| formula | space group | method | remark | result |
|---|---|---|---|---|
| tetragonal Fe₂BrF₅ | P4/nbm | r2SCAN+rVV10 | - | total magnetic moment 0.00 μB per formula unit |
| KHgRu2O8 | P-1 | r2SCAN | - | net magnetic moment 0.00 μB/formula unit |
| orthorhombic Pd₃FeMn₂ | Cmmm | PBE | another spin order may be lower | magnetic moment 10.65 μB/formula unit |
| tetragonal Au₂RhSc₂ | I4/mmm | r2SCAN | - | net magnetic moment 0.00 μB/formula unit |
| tetragonal ZnNi₂MnN | P4/mmm | r2SCAN | - | net magnetic moment 0.00 μB per formula unit |
| trigonal lanthanum gadolinium oxide (LaGdO₃) | P3m1 | r2SCAN+rVV10 | other calculations of this phase find no net moment | total spin moment 7.0 μB per formula unit |
| Ba3VO5 | I4/mcm | PBE | other calculations of this phase find no net moment | magnetic moment 1.00 μB per formula unit |
| Pb7Mn2Si6O21 | P-1 | r2SCAN | - | net moment 0.00 μB/formula unit |